Simulation summary

## HfZrTiN3 (space group C2/c)
MACE-MPA-0 (machine-learned potential) results
unit cell volume (24 atoms): 270.4 Å³
volume per atom: 11.27 Å³

## C11H17NS3 (space group P1)
r2SCAN+D3(BJ) results
volume of the unit cell (Z = 1): 312.5 Å³

## Zn2HfO4 (space group C2/m)
DFT-HSE06 results
unit cell volume (14 atoms): 180.7 Å³

## Sc3GaN4 (space group Cmmm)
DFT-PBEsol results
unit cell volume: 172.3 Å³
number of formula units Z: 2

## K2AgNpCl8 (space group P2/m)
r2SCAN+rVV10 results
conventional cell volume: 360.0 Å³
number of formula units Z: 1

## orthorhombic calcium chloride (space group Pnnm)
revTPSS results
unit cell volume (Z = 2): 172.3 Å³
volume per atom: 28.72 Å³

## Al2BiP (space group I-42d)
HSE06+D3 results
cell volume: 391.2 Å³
number of formula units Z: 4
volume per atom: 24.45 Å³

## In4GaAs5 (space group Imm2)
DFT-r2SCAN results
unit cell volume (20 atoms): 545.5 Å³

## Ag2InAl3 (space group Fmm2)
DFT-PBEsol results
unit-cell volume: 439.9 Å³
number of formula units Z: 4

## PbCdSn2Sb4 (space group I-4)
DFT-r2SCAN results
cell volume V (Z = 2): 607.9 Å³

## YRu3Ni2 (space group P6/mmm)
DFT-PBEsol results
cell volume V: 89.96 Å³
number of formula units Z: 1

## Lu2Zr2N (space group P-3m1)
DFT-r2SCAN results
unit cell volume (5 atoms): 104.9 Å³

## Mo2Si (space group P-3m1)
DFT-r2SCAN results
unit cell volume (3 atoms): 43.69 Å³

## TlInAt2 (space group R-3m)
r2SCAN+rVV10 results
volume of the unit cell (hexagonal axes): 518.4 Å³
number of atoms in the cell: 12

## cubic dititanium carbide
MACE-MPA-0 (machine-learned potential) results
unit cell volume (48 atoms): 637.9 Å³

## Ti4Ta5Zn4Sn6Ge2 (space group P4/mbm)
DFT-r2SCAN results
cell volume (Z = 2): 768.6 Å³

## ReP2 (space group P6_3/mmc)
PET-OMat-S (machine-learned potential) results
cell volume: 95.48 Å³
number of atoms in the cell: 6

## CaAu2SiSe4 (space group I222)
DFT-r2SCAN results
unit cell volume: 424.3 Å³
number of atoms in the cell: 16
volume per atom: 26.52 Å³

## TiWO5 (space group C2/m)
r2SCAN+U results
volume of the conventional unit cell: 363.7 Å³
number of formula units Z: 4

## Ti3Se5 (space group C2/c)
WC results
unit-cell volume (32 atoms): 651.1 Å³

## RbGaH2 (space group Pnma)
DFT-r2SCAN results
unit cell volume: 319.5 Å³
number of formula units Z: 4

## Ba2Al3GaTe8 (space group P-42m)
PET-OMAD-S (machine-learned potential) results
conventional cell volume: 473.4 Å³
number of atoms in the cell: 14

## fcc palladium
revPBE results
volume of the conventional unit cell (4 atoms): 62.74 Å³
volume per atom: 15.69 Å³

## ZnAl2TeSe3 (space group P1)
r2SCAN+rVV10 results
cell volume: 178.2 Å³
number of formula units Z: 1

## TaNi3Se4 (space group P-43m)
DFT-r2SCAN results
conventional cell volume: 168.0 Å³
number of formula units Z: 1
volume per atom: 21.00 Å³

## Ti6BSi2 (space group P-62m)
DFT-PBEsol results
volume of the unit cell (Z = 1): 128.5 Å³

## Ga2AlAs2Sb (space group P3m1)
DFT-PBEsol results
volume of the unit cell: 298.8 Å³
number of atoms in the cell: 12

## delta-Ni2Al3
MEAM (force field) results
unit cell volume: 69.90 Å³
number of atoms in the cell: 5
volume per atom: 13.98 Å³

## AgMgVO4 (space group R-3)
DFT-r2SCAN results
unit cell volume (hexagonal axes, 42 atoms): 577.5 Å³

## LiPF6 (space group R-3)
r2SCAN+rVV10 results
volume of the conventional unit cell (hexagonal axes, 24 atoms): 244.8 Å³

## AuAgSn2 (space group P3m1)
DFT-r2SCAN results
volume of the conventional unit cell: 276.7 Å³
number of formula units Z: 3
volume per atom: 23.06 Å³

## VWN2 (space group Imm2)
MACE-MPA-0 (machine-learned potential) results
unit cell volume (8 atoms): 75.17 Å³